Ag5Au3O8 in P-1 was studied in PBEsol (remark: doubtful: it relaxed to a cell whose proportions differ from the given one's by over 8%), where its unit cell volume equals 239.0 Å³ and its number of atoms in the cell equals 16.